According to r²SCAN+SOC, electrons in the conduction band of YSiF7 in No. 4 (remark: The electrons are so heavy that they may hop rather than move in bands, which the calculation assumes) has an absolute Seebeck coefficient S(T = 900 K) at doping level N = 1e+18 cm⁻³ of -802 μV/K, an absolute Seebeck coefficient S(T = 900 K) at doping level N = 1e+19 cm⁻³ of -604 μV/K, an absolute Seebeck coefficient S(T = 900 K) at doping level N = 1e+20 cm⁻³ of -405 μV/K and an absolute Seebeck coefficient S(T = 900 K) at doping level N = 1e+21 cm⁻³ of -204 μV/K.

According to r²SCAN+SOC, holes in CsCl-type ScRh (remark: The undoped crystal's own electrons and holes change the coefficient by 10 μV/K or more up to 10²¹ per cm³ at 300 K, up to 10²¹ at 600 K and up to 10²¹ at 900 K, and the second set's often at heavier doping and lower temperature too. Those values, of which some even have their sign reversed, hang on the overlap, and on giving electrons and holes the same relaxation time) has an absolute Seebeck coefficient S(T = 900 K) at doping level N = 1e+18 cm⁻³ of -8 μV/K, an absolute Seebeck coefficient S(T = 900 K) at doping level N = 1e+19 cm⁻³ of -8 μV/K, an absolute Seebeck coefficient S(T = 900 K) at doping level N = 1e+20 cm⁻³ of -8 μV/K and an absolute Seebeck coefficient S(T = 900 K) at doping level N = 1e+21 cm⁻³ of -1 μV/K.

At the r²SCAN+SOC level, holes in molybdenum(IV) telluride in No. 187 (remark: The undoped crystal's own electrons and holes change the coefficient by 10 μV/K or more up to 10¹⁹ per cm³ at 900 K, and the second set's often at heavier doping and lower temperature too. Those values hang on the gap, and on giving electrons and holes the same relaxation time. r2SCAN usually makes a gap too narrow. HSE06 gives these bands a gap of 1.17 eV) shows an absolute Seebeck coefficient S(T = 900 K) at doping level N = 1e+19 cm⁻³ of 500 μV/K, an absolute Seebeck coefficient S(T = 900 K) at doping level N = 1e+20 cm⁻³ of 346 μV/K and an absolute Seebeck coefficient S(T = 900 K) at doping level N = 1e+21 cm⁻³ of 168 μV/K.

At the r²SCAN+SOC level, electrons in LaAg5F8 in I-4m2 shows an absolute Seebeck coefficient S(T = 900 K) at doping level N = 1e+18 cm⁻³ of -558 μV/K, an absolute Seebeck coefficient S(T = 900 K) at doping level N = 1e+19 cm⁻³ of -365 μV/K and an absolute Seebeck coefficient S(T = 900 K) at doping level N = 1e+20 cm⁻³ of -178 μV/K.

At the r²SCAN+SOC level, electrons in the conduction band of CoAuS2 in No. 194 (remark: The undoped crystal's own electrons and holes change the coefficient by 10 μV/K or more up to 10¹⁹ per cm³ at 600 K and up to 10²⁰ at 900 K, and the second set's often at heavier doping and lower temperature too. Those values hang on the gap, and on giving electrons and holes the same relaxation time. r2SCAN usually makes a gap too narrow. HSE06 gives these bands a gap of 1.17 eV) shows an absolute Seebeck coefficient S(T = 900 K) at doping level N = 1e+19 cm⁻³ of -271 μV/K, an absolute Seebeck coefficient S(T = 900 K) at doping level N = 1e+20 cm⁻³ of -346 μV/K and an absolute Seebeck coefficient S(T = 900 K) at doping level N = 1e+21 cm⁻³ of -178 μV/K.

According to r²SCAN+SOC, holes in Lu3BC3 in Cmcm (remark: The undoped crystal's own electrons and holes change the coefficient by 10 μV/K or more up to 10²¹ per cm³ at 300 K, up to 10²¹ at 600 K and up to 10²¹ at 900 K, and the second set's often at heavier doping and lower temperature too. Those values, of which some even have their sign reversed, hang on the overlap, and on giving electrons and holes the same relaxation time. r2SCAN can close a real gap) has an absolute Seebeck coefficient S(T = 900 K) at doping level N = 1e+21 cm⁻³ of 7 μV/K.

According to r²SCAN+SOC, electrons in Be4TeO7 in F-43m has an absolute Seebeck coefficient S(T = 900 K) at doping level N = 1e+18 cm⁻³ of -500 μV/K, an absolute Seebeck coefficient S(T = 900 K) at doping level N = 1e+19 cm⁻³ of -304 μV/K and an absolute Seebeck coefficient S(T = 900 K) at doping level N = 1e+20 cm⁻³ of -130 μV/K.

According to HSE06+SOC, electrons in the conduction band of weberite-type Na2Te2O7 has an absolute Seebeck coefficient S(T = 900 K) at doping level N = 1e+18 cm⁻³ of -534 μV/K, an absolute Seebeck coefficient S(T = 900 K) at doping level N = 1e+19 cm⁻³ of -338 μV/K and an absolute Seebeck coefficient S(T = 900 K) at doping level N = 1e+20 cm⁻³ of -156 μV/K.